Simulation summary

Ag3Zn2F7 (space group No. 139), 16 GPa by HSE06+BSE => Eb^exc of the direct-exciton ground state 0.815 eV, refractive index n at 589 nm with electron-hole interaction 1.718
Sn(100) on N-ended MoN(11−20) (δ-MoN structure) by r2SCAN+rVV10 => work of separation W_sep 0.83 J/m², work of adhesion (capped at twice the metal surface energy) 0.83 J/m², contact angle 67 °, separation between the metal and substrate slabs 2.16 Å
Mg3MnO4 (space group No. 139) by r2SCAN+U => magnetization M 0.00 μB per atom
CaZnFe(AsO4)2(O2) (space group No. 2) by r2SCAN+U and HSE06 => wavenumber of the most intense infrared band 698 cm⁻¹, IR intensity of the most intense mode 1588 km/mol, total infrared intensity 8522 km/mol, wavenumber of the highest-lying longitudinal polar phonon 962 cm⁻¹
Ag5Au2Zn (space group No. 55) by r2SCAN meta-GGA => interband contribution to ε2 at 0.5 eV 65, interband contribution to ε2 at 0.75 eV 33, interband contribution to ε2 at 1 eV 13, interband contribution to ε2 at 1.25 eV 6.7, interband contribution to ε2 at 1.5 eV 4.3, interband contribution to ε2 at 2 eV 2.3
TaNbMo6 (space group No. 123) by r2SCAN meta-GGA => g(EF) 0.53 per eV per atom
Zr(C2O4)(OH)2 (space group No. 15) by r2SCAN meta-GGA => ratio of bulk modulus to shear modulus 2.18, longitudinal acoustic velocity 5.65 km s⁻¹, transverse speed of sound 3.02 km s⁻¹, mean acoustic wave velocity 3.37 km s⁻¹, Debye temperature 463 K, minimum lattice thermal conductivity 1.4 W m⁻¹ K⁻¹
Y2FeZnC (space group P4/mmm) by PET-OMat-S (machine-learned potential) => compression modulus 102 GPa
amorphous silicon aluminum titanium oxynitride (Si0.63Al0.32Ti0.05O1.602N0.158) by a learned potential => density 2.461 g cm⁻³, number density of atoms 72.319 atoms/nm³, coordination number averaged over all cations 4.089
RbTlHg2F8 (space group No. 10) by r2SCAN meta-GGA => Vzz at the Rb nucleus -1.31 ×10²¹ V/m², Rb quadrupolar asymmetry parameter ηQ 0.91, Rb quadrupolar coupling constant CQ (absolute value) 4.21 MHz, Rb NQR frequency ν_NQR (highest line) 2.38 MHz, Vzz at the Tl nucleus 47.2 ×10²¹ V/m², Tl quadrupolar asymmetry parameter ηQ 0.48
Na2TiGeO5 (space group P4/nmm) by r2SCAN meta-GGA (remark: without LO-TO splitting) => ω_max(Γ) 868 cm⁻¹
Sn2SeS (space group No. 11) by r2SCAN+rVV10 => hole effective mass along the b axis 0.21 m₀, effective mass of holes at 12° to the bc-plane normal 0.38 m₀, effective hole mass along a direction tilted 12° from the c axis 2.1 m₀
Na4CdU3N8 (space group R-3m), Mg on Na's site, site 3a at 0 0 0 by HSE06 hybrid DFT (remark: further charges may be stable) => E(+1/0) - E_VBM 1.31 eV, E_CBM - E(+1/0) 0.96 eV
Y2PtN2 (space group No. 139) by r2SCAN meta-GGA => Y 4d orbital occupancy per atom 1.6, occupied Y 4d band centre relative to EF -3.16 eV, Pt 5d orbital occupancy per atom 8.8, occupied Pt 5d band centre relative to EF -3.14 eV, N 2p orbital occupancy per atom 4.2, occupied N 2p band centre relative to EF -3.19 eV
Cs2NiF4 (space group I4/mmm) by WC (remark: doubtful: it includes the strain energy of another functional's geometry) => formation enthalpy -2.30 eV atom⁻¹
MgZr2Pt9 (space group P4/mmm) by r2SCAN meta-GGA => avg. Im ε_inter for λ from 800 to 2500 nm 22
Rb2SiS3 (space group No. 12) by r2SCAN+rVV10 => elastic tensor component C11 38.3 GPa, elastic tensor component C12 5.7 GPa, elastic tensor component C13 15.5 GPa, elastic tensor component C22 47.9 GPa, elastic tensor component C23 9.4 GPa, elastic tensor component C33 46.2 GPa
HgTl (space group No. 221) by r2SCAN meta-GGA => shear modulus of elasticity 1.2 GPa, Young's modulus (Y) 3.5 GPa, Poisson's ratio σ 0.48, density 11.9 g cm⁻³, bulk modulus 31.1 GPa, elastic anisotropy index Aᵁ 1.2
Ca2Ag (space group No. 62) by OFR2 (remark: doubtful: it includes the strain energy of another functional's geometry) => formation enthalpy -0.18 eV atom⁻¹
iridium diselenide (space group No. 2) by r2SCAN+rVV10 => Ir 5d orbital occupancy per atom 7.6, band center ε_5d − E_VBM of occupied Ir states -3.47 eV, Se 4p orbital occupancy per atom 4.2, band center ε_4p − E_VBM of occupied Se states -3.87 eV
(20-1)-oriented TaNbO5 surface (space group No. 9), terminated by a half layer of O, with Nb and 2 O beneath, from the bulk band edges by HSE06 hybrid DFT => conduction band minimum below the vacuum level 5.48 eV
zinc metasilicate (space group No. 72) by r2SCAN meta-GGA => electron Fröhlich coupling constant 1.82, e⁻ polaron binding energy 138 meV, electron polaron effective mass 0.63 m₀, mean polar LO phonon energy 74 meV
LaZrPd2 (space group P4/mmm) by r2SCAN meta-GGA => CIELAB lightness L* 75, a* value 0.00, CIE b* 6, CIELAB chroma C* 6
manganese tetraboride (space group No. 58), under uniaxial strain of -1.5% in the [001] direction by v2-sregTM => electronic density of states near the Fermi level (within about 0.2 eV) 0.148 states/eV per atom, spin polarization around the Fermi energy -21.48 %, largest local magnetic moment (spin contribution) 0.610 μB
lithium monoarsenide (space group No. 14) by r2SCAN meta-GGA => mean Bader charge on lithium atoms 0.88 e, mean Bader charge on arsenic atoms -0.88 e
MnAu6Li (space group No. 12) by MACE-MPA-0 (machine-learned potential) => formation enthalpy -0.22 eV atom⁻¹
Pu3PtIn3Ge2 (space group No. 189) by r2SCAN meta-GGA => Js 0.96 T, spin polarization of the density of states at the Fermi level 92 %
ZnMnRuO6 (space group No. 102) by r2SCAN+U => formation enthalpy -1.39 eV atom⁻¹
CaB2S4 (space group No. 9) by r2SCAN meta-GGA => nearest-neighbour B–S distance 1.78 Å, nearest-neighbour Ca–S distance 2.87 Å
gadolinium oxide (space group No. 167), for T = 600 K by r2SCAN meta-GGA => lattice thermal conductivity κL of an individual 100 nm crystallite along the a axis 3.5 W m⁻¹ K⁻¹, κL along b in a single 100 nm grain 3.5 W m⁻¹ K⁻¹, lattice thermal conductivity along the c axis within a single 100 nm grain 2.8 W m⁻¹ K⁻¹
Sc4InSiC2 (space group No. 187) by r2SCAN meta-GGA => CIELAB lightness L* 77, a* value 0.00, CIE b* 12, CIELAB chroma C* 12
LaY6Sc2 (space group No. 189) by r2SCAN meta-GGA => normalized volume derivative of the magnetic moment, (V/M)(dM/dV) 2.48